Computed values

La2Ir2Si (space group C2/c) by DFT-r2SCAN => density of states at the Fermi level 0.59 per eV per atom
Ca2Co2Rh2IrB4 (space group Fmmm) by DFT-r2SCAN => density of states at the Fermi level 0.41 per eV per atom
Pt15AgZn4 (space group P4/mmm) by DFT-r2SCAN => density of states at the Fermi level 0.82 per eV per atom
tetragonal Ir2EuLaB2N2 (space group P4mm) by DFT-r2SCAN => density of states at the Fermi level 0.59 per eV per atom